Calculated properties

r2SCAN predicts that the calcium palladium silicide Ca₃PdSi₃ (space group Cmcm, no. 63) has an ε″ (interband, 0.5 eV) of 5.2, an ε″ (interband, 0.75 eV) of 14, an ε″ (interband, 1 eV) of 26, an ε″ (interband, 1.25 eV) of 24, an ε″ (interband, 1.5 eV) of 26 and an ε″ (interband, 2 eV) of 15.

r2SCAN predicts that intermetallic HfMnCo₄ (space group F-43m, no. 216) has an ε″ (interband, 3 eV) of 16 and an ε″ (interband, 5 eV) of 9.4.

r2SCAN gives Y3RuIn (space group Fmmm) an ε″ (interband, 0.5 eV) of 68, an ε″ (interband, 0.75 eV) of 48, an ε″ (interband, 1 eV) of 36, an ε″ (interband, 1.25 eV) of 26, an ε″ (interband, 1.5 eV) of 23 and an ε″ (interband, 2 eV) of 18.

r2SCAN gives BaSr2Ga2Ge2 (space group Immm) an ε″ (interband, 3 eV) of 12 and an ε″ (interband, 5 eV) of 7.7.

r2SCAN predicts that La2Pt4SbAs3 (space group P-4m2) has an ε″ (interband, 3 eV) of 12 and an ε″ (interband, 5 eV) of 8.6.

r2SCAN predicts that the silver nickel selenide AgNi₄Se₈ (space group F-43m, no. 216) has an ε″ (interband, 3 eV) of 9.1 and an ε″ (interband, 5 eV) of 3.3.

r2SCAN gives intermetallic LaAg₄Zn₂ (space group I4/mmm, no. 139) an ε″ (interband, 0.5 eV) of 65, an ε″ (interband, 0.75 eV) of 41, an ε″ (interband, 1 eV) of 34, an ε″ (interband, 1.25 eV) of 28, an ε″ (interband, 1.5 eV) of 26 and an ε″ (interband, 2 eV) of 22.

r2SCAN predicts that intermetallic Sc₁₂Ni₅In (space group Immm, no. 71) has an ε″ (interband, 0.5 eV) of 52, an ε″ (interband, 0.75 eV) of 40, an ε″ (interband, 1 eV) of 42, an ε″ (interband, 1.25 eV) of 32, an ε″ (interband, 1.5 eV) of 26 and an ε″ (interband, 2 eV) of 17.

r2SCAN predicts that the tantalum cobalt boride TaCo₃B₂ (space group P6/mmm, no. 191) has an ε″ (interband, 0.5 eV) of 48, an ε″ (interband, 0.75 eV) of 45, an ε″ (interband, 1 eV) of 27, an ε″ (interband, 1.25 eV) of 29, an ε″ (interband, 1.5 eV) of 36 and an ε″ (interband, 2 eV) of 21.

r2SCAN predicts that intermetallic La₄PtAl₁₂ (space group Im-3m, no. 229) has an ε″ (interband, 3 eV) of 18 and an ε″ (interband, 5 eV) of 7.7.

r2SCAN gives CaZn10Al2 (space group Fmmm) an ε″ (interband, 3 eV) of 13 and an ε″ (interband, 5 eV) of 3.3.

r2SCAN gives intermetallic Pr₃Pt₂ (space group R-3, no. 148) an ε″ (interband, 3 eV) of 9.1 and an ε″ (interband, 5 eV) of 7.3.

r2SCAN gives intermetallic Sc₄ZrCu (space group P4/mmm, no. 123) an ε″ (interband, 3 eV) of 9.2 and an ε″ (interband, 5 eV) of 5.8.

r2SCAN predicts that the lanthanum ruthenium antimonide LaRu₄Sb₁₂ (space group Im-3, no. 204) has an ε″ (interband, 3 eV) of 24 and an ε″ (interband, 5 eV) of 11.

r2SCAN gives Mg4RuIrSi2 (space group P-6m2) an ε″ (interband, 0.5 eV) of 5.0, an ε″ (interband, 0.75 eV) of 12, an ε″ (interband, 1 eV) of 6.0, an ε″ (interband, 1.25 eV) of 10, an ε″ (interband, 1.5 eV) of 17 and an ε″ (interband, 2 eV) of 11.

r2SCAN gives the barium magnesium gallium germanide Ba₂Mg₄GaGe₃ (space group P-4m2, no. 115) an ε″ (interband, 3 eV) of 19 and an ε″ (interband, 5 eV) of 5.6.